Calculations on KNa2NbO4 (space group I-42m, no. 121) with r²SCAN yield a volume of the conventional unit cell (16 atoms) of 254.9 Å³ and a volume per atom of 15.93 Å³.